Computed values

With r2SCAN with HSE06 band edges, we obtain for a F-on-O antisite (F_O) in FO₅SeSrV (Pbca, No. 61) (direct coordinates 0.05 0.02 0.37, Wyckoff symbol 8c) a no. of unpaired e⁻ (charge +1) of 0.00 and a no. of unpaired e⁻ (charge 0) of 1.